DFT results

V2CuAl (P4/mmm) | PET-OMat-S (machine-learned potential) | conventional cell volume (4 atoms): 52.96 Å³ | volume per atom: 13.24 Å³